Calculations on CaMg2BiP (space group P3m1) with r2SCAN and r2SCAN+rVV10 yield a largest linear electro-optic coefficient of 2.79 pm/V, a largest product of the cubed refractive index and the Pockels coefficient of 76.1 pm/V and a highest n³r normalized by the relative permittivity in the field direction of 4.52 pm/V.